| compound | space group | theory | remark | result |
|---|---|---|---|---|
| CuH3IO6·H2O | P2_12_12_1, no. 19 | r2SCAN+rVV10 | - | total spin moment 0.00 μB per formula unit |
| Li2Ni2(SO4)3 | Cc, no. 9 | r2SCAN+U | - | net magnetic moment per f.u. 0.00 μ_B |
| Mn2Co2IrPdAl2 | P-4m2, no. 115 | r2SCAN | - | total magnetic moment per formula unit 9.25 μB |
| FeScRuO5 | P2_1/c, no. 14 | r2SCAN+U | - | total magnetic moment 0.00 μB per formula unit |
| Nb3SbS6 | P6_3/mcm, no. 193 | r2SCAN | - | magnetic moment per formula unit 0.00 μB |
| Lu2HfIr3Co3In3 | Imm2, no. 44 | rev-vdW-DF2 | not the ground state | total spin moment 1.26 μB/formula unit |
| CoGe2 | P-3m1, no. 164 | AM05 | - | net magnetic moment 0.00 μB per formula unit |
| CsAuH2 | I4/mcm, no. 140 | r2SCAN+rVV10 | - | magnetic moment 0.00 μB/formula unit |